DFT results

1. non-crystalline Fe₀.₅₆Si₀.₁₆B₀.₁₆P₀.₁₂: r2SCAN meta-GGA (remark: a learned potential made the glass) vibrational entropy at 300 K 2.80 k_B per atom, zero-point energy 52.8 meV/atom
2. α-Ti₂O₃: PBEsol+DMFT electronic heat capacity coefficient γ 10.055 mJ/(mol K²)
3. AgZn intermetallic: r2SCAN meta-GGA volume change on forming from the elements -2.30 %, heat of formation -5.98 kJ/mol, energy above competing phases -0.40 kJ/mol
4. PtPdAgIn (space group Cmm2): PBEsol+DMFT electronic heat capacity coefficient γ 2.540 mJ/(mol K²)
5. MgZrIrIn (space group F4̄3m): PET-OMAD-S (machine-learned potential) lowest optical phonon at the zone centre (negative if imaginary) 123.7 cm⁻¹, mean linear thermal expansion coefficient at 300 K 11.11 10⁻⁶/K, mean Grüneisen parameter at 300 K 2.058, heat capacity at constant pressure at 300 K 95.60 J/(mol K), entropy at 298.15 K 140.64 J/(mol K)
6. ZrNi₅Al₂ (space group I4/mmm): r2SCAN meta-GGA energy above hull 27 meV/atom, cohesive energy 5.05 eV/atom, states at Fermi level 0.32 per eV per atom, unenhanced Sommerfeld coefficient 6.00 mJ/(mol K²), density 7.39 g/cm³
7. BaAu₂P₄ (space group Fddd): r2SCAN meta-GGA isochoric heat capacity (50 K) 65.1 J/(mol K), isochoric heat capacity (100 K) 100.1 J/(mol K), isochoric heat capacity (200 K) 140.0 J/(mol K), isochoric heat capacity (298 K) 156.1 J/(mol K), isochoric heat capacity (600 K) 169.4 J/(mol K), isochoric heat capacity (1000 K) 172.9 J/(mol K)
8. EuAuGe (space group Imm2): r2SCAN meta-GGA energy above hull 0.0 meV/atom, cohesive energy 3.97 eV/atom, states at Fermi level 0.45 per eV per atom, unenhanced Sommerfeld coefficient 3.21 mJ/(mol K²), density 10.49 g/cm³, formation energy with spin-orbit coupling -0.830 eV/atom
9. La₄AuGa₃ (space group Pmm2): r2SCAN meta-GGA energy above hull 44 meV/atom, cohesive energy 4.16 eV/atom, states at Fermi level 0.81 per eV per atom, unenhanced Sommerfeld coefficient 15.28 mJ/(mol K²), density 7.14 g/cm³, formation energy with spin-orbit coupling -0.711 eV/atom
10. CaYPd₅As₂ (space group P4/mmm): r2SCAN meta-GGA energy above hull 106 meV/atom, cohesive energy 4.39 eV/atom, states at Fermi level 0.21 per eV per atom, unenhanced Sommerfeld coefficient 4.41 mJ/(mol K²), density 8.37 g/cm³
11. Li₂SiO₃ (space group Cmc2₁): r2SCAN meta-GGA isochoric heat capacity (50 K) 6.0 J/(mol K), isochoric heat capacity (100 K) 27.0 J/(mol K), isochoric heat capacity (200 K) 70.2 J/(mol K), isochoric heat capacity (298 K) 97.2 J/(mol K), isochoric heat capacity (600 K) 130.8 J/(mol K), isochoric heat capacity (1000 K) 142.2 J/(mol K) [lab value: heat capacity 99.1 J/(mol K) (298 K)]
12. Y₂C (space group R3̄m), element: C: a learned potential, harmonic, on a structure that the potential relaxed and DFT didn't ratio of the lowest phonon gap's upper edge to its lower (1 if there is no gap) by a learned potential 1.31, zero-point energy by a learned potential 43.3 meV per atom, vibrational entropy at 298 K by a learned potential 82.5 J/(mol K), mean frequency of C's vibrations by a learned potential 395 cm⁻¹, root-mean-square displacement of C along one axis at 298 K by a learned potential 0.087 Å
13. La₆NiAg (space group I4/mmm): r2SCAN meta-GGA energy above hull 60 meV/atom, cohesive energy 3.98 eV/atom, states at Fermi level 1.13 per eV per atom, unenhanced Sommerfeld coefficient 21.36 mJ/(mol K²), density 6.56 g/cm³
14. Cu₁₀Sn₃ alloyed with Pt at 2 of 20 Cu positions: r2SCAN meta-GGA volume change on forming from the elements -8.26 %, heat of formation -0.0730 eV/atom, energy above competing phases 0.056 eV/atom
15. BaLa₂Zn₆ (space group P6/mmm): r2SCAN meta-GGA energy above hull 62 meV/atom, cohesive energy 2.37 eV/atom, states at Fermi level 0.87 per eV per atom, unenhanced Sommerfeld coefficient 18.45 mJ/(mol K²), density 6.16 g/cm³
16. Ba₄Mo₆O₁₉ (space group I23): PBEsol, quasi-harmonic to first order, at constant pressure, with the electrons' part, if any heat capacity at constant pressure at 300 K by PBEsol 568 J/(mol K)
17. Hf₄BN₃ (space group Pm3̄m): a learned potential, harmonic, at constant volume, without any electrons' part, on a structure that the potential relaxed and DFT didn't harmonic heat capacity at 298 K by a learned potential 154.4 J/(mol K)
18. WMn₂Si (110) (space group Fm3̄m), d_slab = 10.1 Å: PBEsol+DMFT electronic heat capacity coefficient γ 17.620 mJ/(mol K²)
19. Sr₂MgPd₃As₄ (space group P4̄m2): r2SCAN meta-GGA energy above hull 42 meV/atom, cohesive energy 3.79 eV/atom, states at Fermi level 0.29 per eV per atom, unenhanced Sommerfeld coefficient 6.9 mJ/(mol K²), density 6.59 g/cm³
20. V₇Ge (space group I4/mmm): r2SCAN meta-GGA energy above hull 55 meV/atom, cohesive energy 4.72 eV/atom, states at Fermi level 0.89 per eV per atom, unenhanced Sommerfeld coefficient 16.80 mJ/(mol K²), density 6.60 g/cm³
21. Y6SbTe2Se3 (space group C2/m): r2SCAN+rVV10 energy above hull 27 meV/atom, cohesive energy 5.28 eV/atom, states at Fermi level 0.39 per eV per atom, unenhanced Sommerfeld coefficient 11.0 mJ/(mol K²), density 6.03 g/cm³, formation energy with spin-orbit coupling -1.781 eV/atom
22. LaMn₅Ge₃ (space group Cmcm): r2SCAN meta-GGA energy above hull 39 meV/atom, cohesive energy 3.92 eV/atom, states at Fermi level 0.56 per eV per atom, unenhanced Sommerfeld coefficient 11.88 mJ/(mol K²), density 6.48 g/cm³
23. La₂YRhPd₂Sn₃ (space group Amm2): r2SCAN meta-GGA energy above hull 12 meV/atom, cohesive energy 4.92 eV/atom, states at Fermi level 0.36 per eV per atom, unenhanced Sommerfeld coefficient 7.74 mJ/(mol K²), density 8.34 g/cm³, formation energy with spin-orbit coupling -0.981 eV/atom
24. SrNi2Zn3 (space group Cmcm): PBEsol+DMFT electronic heat capacity coefficient γ 7.422 mJ/(mol K²)